Calculated properties

Ba2TlO3F [P4/nmm] by HSE → cell volume 256.7 Å³, number of formula units Z 2, volume per atom 18.34 Å³
Cr$_{2}$TiV$_{2}$O$_{10}$ (chromium titanium vanadium oxide) [P2$_{1}$/c] by r2SCAN+U → cell volume V (Z = 4) 670.2 Å³, volume per atom 11.17 Å³
Cu3Au-type HfIr$_{3}$ by GGA-PBEsol → unit-cell volume 60.39 Å³, number of formula units Z 1
rhombohedral Sb [R-3m] by SCAN → conventional cell volume (hexagonal axes, 6 atoms) 180.1 Å³, volume per atom 30.01 Å³
InGaTe2 [C2/m] by r²SCAN → cell volume V 222.4 Å³, number of formula units Z 2, volume per atom 27.80 Å³
LaScNi$_{2}$Si$_{2}$ (lanthanum scandium nickel silicide) [P-3m1] by r²SCAN → conventional cell volume (Z = 1) 105.5 Å³
BaSrZr$_{2}$O$_{6}$ (barium strontium zirconium oxide) [Pmm2] by GGA-PBEsol → unit cell volume 144.4 Å³, number of atoms in the cell 10
Ra$_{2}$AgReO$_{6}$ (radium silver rhenium oxide) [Fm-3m] by r²SCAN → unit cell volume 623.6 Å³, number of atoms in the cell 40